Simulation summary

r²SCAN gives orthorhombic Y2AuSe (yttrium gold selenide) (Cmcm, No. 63) a mean Bader charge on yttrium atoms of 1.75 e, a mean Bader charge on gold atoms of -1.90 e and a mean Bader charge on selenium atoms of -1.60 e.
r²SCAN gives orthorhombic SrRh5As2 (strontium rhodium arsenide) (Immm, No. 71) a B0 of 154 GPa.
r²SCAN predicts that Ba2MnO4 (Pnma) has a maximum magnetic moment on an individual atom of 2.17 Bohr magnetons, a saturation magnetization of 0.00 T and a min(E_non-FM) − EFM of -8 meV per magnetic atom.
PBEsol gives VTa2B2 (P4/mbm) a minimum optical phonon frequency ω_min at the Γ point (imaginary modes negative) of 135.1 cm^-1, a phonon-limited basal-plane resistivity at 300 K of 9.909 μΩ-cm, a c-axis electron-phonon resistivity at 300 K of 7.231 μΩ-cm, an electron-phonon coupling parameter of 0.159 and a mean free path of electrons at 300 K of 17.16 nm.